phenakite-type Li$_2$BeF$_4$ by r2SCAN+rVV10 => cell volume V (hexagonal axes) 1332 Å³, number of formula units Z 18, volume per atom 10.57 Å³
VMnGa (space group I4mm) by PBEsol => cell volume V (Z = 2) 73.91 Å³, volume per atom 12.32 Å³
RbSnInBr$_2$Cl$_4$ (space group C2) by PET-MAD-S 1.6 (machine-learned potential) (remark: doubtful: it relaxed to a cell whose proportions differ from the given one's by over 8%) => cell volume V (18 atoms) 624.4 Å³, volume per atom 34.69 Å³
BaSrNb$_2$O$_6$ (space group Fm-3m) by SevenNet-0 (machine-learned potential) => cell volume V 560.5 Å³, number of formula units Z 4
Rh$_3$AuZn$_2$ (space group P4/mmm) by HSE06 => cell volume V (Z = 1) 85.06 Å³
BaSr$_3$Te$_4$ (space group Pm-3m) by PBEsol => cell volume V 302.0 Å³, number of formula units Z 1, volume per atom 37.75 Å³
WMoRu2 (space group Cmmm) by LDA => cell volume V 113.7 Å³, number of formula units Z 2
Ta$_3$FeC$_3$ (space group P4/nmm) by r²SCAN => cell volume V 158.3 Å³, number of atoms in the cell 14
Rh$_3$MgIn$_2$ (space group P-3m1) by PBEsol => cell volume V 94.08 Å³, number of atoms in the cell 6
Cs$_2$PtF$_6$ (space group P-3m1) by PBEsol => cell volume V (Z = 1) 166.0 Å³, volume per atom 18.44 Å³
B2 PtAl (space group Pm-3m) by TPSS => cell volume V (2 atoms) 29.14 Å³
cubic perovskite BaCrO$_3$ by r²SCAN (remark: not the ground state) => cell volume V 60.27 Å³, number of formula units Z 1, volume per atom 12.05 Å³